DFT results

Within r2SCAN, Sc4Pd2CuAg in R-3m is found to have an elastic constant (C11) of 155 GPa, an elastic constant (C12) of 85.7 GPa, an elastic constant (C13) of 80.2 GPa, an elastic constant (C33) of 159 GPa, an elastic constant (C44) of 32.1 GPa and an elastic constant (C14) of -4.8 GPa. Sc5S2 (scandium sulfide) in C2/c was studied in r2SCAN, where its elastic constant (C46) equals -11.1 GPa. C5H8N2O3 in P21 was studied in r²SCAN+rVV10, where its elastic constant (C11) equals 37.9 GPa, its elastic constant (C12) equals 13.6 GPa, its elastic constant (C13) equals 20.2 GPa, its elastic constant (C22) equals 40.8 GPa, its elastic constant (C23) equals 9.3 GPa and its elastic constant (C33) equals 26.5 GPa. FeSi4P4 in P1 was studied in r2SCAN, where its elastic constant (C45) equals 12.0 GPa, its elastic constant (C46) equals -9.5 GPa and its elastic constant (C56) equals -0.3 GPa. TiAgIn in Cmcm was studied in r2SCAN, where its elastic constant (C44) equals 40.0 GPa, its elastic constant (C55) equals 41.7 GPa and its elastic constant (C66) equals 23.6 GPa. YZrFe2Ge2C in Cm was studied in r2SCAN, where its elastic constant (C11) equals 260 GPa, its elastic constant (C12) equals 81.7 GPa, its elastic constant (C13) equals 59.8 GPa, its elastic constant (C22) equals 225 GPa, its elastic constant (C23) equals 107 GPa and its elastic constant (C33) equals 197 GPa. A15 Nb3Rh was studied in r2SCAN, where its elastic constant (C11) equals 404 GPa, its elastic constant (C12) equals 118 GPa and its elastic constant (C44) equals 70.9 GPa. Within r²SCAN+rVV10 and r²SCAN, SiNF in Pmn21 is found to have an elastic constant (C11) of 417 GPa, an elastic constant (C12) of 17.5 GPa, an elastic constant (C13) of 97.7 GPa, an elastic constant (C22) of 49.7 GPa, an elastic constant (C23) of 29.9 GPa and an elastic constant (C33) of 286 GPa. Within r2SCAN, Ba2SrY2Cu2PtO10 in C2/m is found to have an elastic constant (C11) of 252 GPa, an elastic constant (C12) of 78.1 GPa, an elastic constant (C13) of 91.3 GPa, an elastic constant (C22) of 232 GPa, an elastic constant (C23) of 54.5 GPa and an elastic constant (C33) of 147 GPa. Within r²SCAN+U, Mg2Co3O8 (magnesium cobalt oxide) in P-1 is found to have an elastic constant (C24) of -1.9 GPa, an elastic constant (C25) of -6.9 GPa, an elastic constant (C26) of 1.9 GPa, an elastic constant (C34) of -5.7 GPa, an elastic constant (C35) of 7.6 GPa and an elastic constant (C36) of -2.8 GPa. Within r2SCAN, the Ag-Zn-Ga compound AgZnGa2 in C2/c is found to have an elastic constant (C11) of 114 GPa, an elastic constant (C12) of 61.1 GPa, an elastic constant (C13) of 64.9 GPa, an elastic constant (C22) of 61.9 GPa, an elastic constant (C23) of 63.5 GPa and an elastic constant (C33) of 141 GPa. Within r2SCAN, MnRuZn2 in I4/mmm is found to have an elastic constant (C11) of 181 GPa, an elastic constant (C12) of 140 GPa, an elastic constant (C13) of 126 GPa, an elastic constant (C33) of 189 GPa, an elastic constant (C44) of 104 GPa and an elastic constant (C66) of 112 GPa.